AM05 predicts that Na4Au2I5Cl (C2/m) has a calculated band gap of 1.15 eV.
r2SCAN+rVV10 gives NbAgFr2S4 (Fddd) a calculated band gap of 2.45 eV.
hybrid DFT (HSE06) gives SnFe3Ge2 (P6/mmm) a calculated band gap of 0.00 eV.
DFT (r2SCAN) predicts that HgHF3 (P21/c) has a calculated band gap of 2.20 eV.
hybrid DFT (HSE06) predicts that hcp iridium (P63/mmc) has a calculated band gap of 0.00 eV. As measured, Ir (phase not stated) has a band gap of 0 eV (metallic, no gap).
DD-r2SCANH gives IBrCl2 (P-1) a calculated band gap of 3.68 eV.
r2SCAN+rVV10 predicts that ZnZr3O (Cmcm) has a calculated band gap of 0.00 eV.
DFT (r2SCAN) predicts that chalcopyrite-type BeSiP2 has a calculated band gap of 1.46 eV.
r2SCAN+D3(BJ) predicts that Sn2TiHfSe8 (P-1) has a calculated band gap of 0.00 eV.
DSH gives In2Sb2S3Se3 (R3m) (+2% biaxial strain in the (0001) plane) a calculated band gap of 1.25 eV.
hybrid DFT (HSE06) gives BeZn3O4 (I-42m) a calculated band gap of 3.37 eV.
hybrid DFT (HSE06) predicts that NiTaSe5 (Cmcm) has a calculated band gap of 0.00 eV.